Computed values

DFT (r2SCAN) gives D019 Fe₃Sn [P6₃/mmc, no. 194] a mass density at room temperature of 8.26 g/cm^3, a static bulk modulus B0 of 117 GPa, a bulk modulus (0 K) of 114 GPa, a bulk modulus (300 K) of 109 GPa, an isobaric heat capacity at room temperature of 98.0 J/(mol K) and a specific heat (300 K) of 0.342 J g⁻¹ K⁻¹.

DFT (r2SCAN) predicts that monoclinic Ca₃Ta₂O₈ [C2/c, no. 15] has a mass density at room temperature of 5.49 g/cm^3, a static bulk modulus B0 of 109 GPa, a bulk modulus (0 K) of 106 GPa, a bulk modulus (300 K) of 104 GPa, an isobaric heat capacity at room temperature of 254 J/(mol K) and a specific heat (300 K) of 0.416 J g⁻¹ K⁻¹.

DFT (r2SCAN) gives monoclinic dibarium titanate (Ba2TiO4) [P2₁/c, no. 14] a mass density at room temperature of 5.09 g/cm^3, a static bulk modulus B0 of 69 GPa, a bulk modulus (0 K) of 68 GPa, a bulk modulus (300 K) of 66 GPa, an isobaric heat capacity at room temperature of 145.6 J/(mol K) and a specific heat (300 K) of 0.377 J g⁻¹ K⁻¹. In experiments on Ba2TiO4 (P21/c), the density is 5.3 g/cm³ (pycnometric) and the heat capacity is 145.59 J/(mol K) (298 K).

DFT (r2SCAN) predicts that orthorhombic Ag₂GeS₃ [Cmc2₁, no. 36] has a mass density at room temperature of 4.72 g/cm^3, a static bulk modulus B0 of 56 GPa, a bulk modulus (0 K) of 55 GPa, a bulk modulus (300 K) of 54 GPa, an isobaric heat capacity at room temperature of 138.6 J/(mol K) and a specific heat (300 K) of 0.360 J g⁻¹ K⁻¹. In experiments on Ag2GeS3 (Cmc21), the density is 4.82 g/cm³ (orthorhombic, experimental).

DFT (r2SCAN) predicts that KZn2(BO3)Cl2 [R32] has a mass density at room temperature of 2.63 g/cm^3, a static bulk modulus B0 of 27 GPa, a bulk modulus (0 K) of 26 GPa, a bulk modulus (300 K) of 26 GPa, an isobaric heat capacity at room temperature of 174.6 J/(mol K) and a specific heat (300 K) of 0.583 J g⁻¹ K⁻¹.

r2SCAN+rVV10 predicts that 1T-hafnium(IV) selenide (HfSe2) [P3̄m1, no. 164] has a mass density at room temperature of 7.29 g/cm^3, a static bulk modulus B0 of 28 GPa, a bulk modulus (0 K) of 28 GPa, a bulk modulus (300 K) of 25 GPa, an isobaric heat capacity at room temperature of 72.3 J/(mol K) and a specific heat (300 K) of 0.215 J g⁻¹ K⁻¹. In experiments on it, the density is 7.46 g/cm³.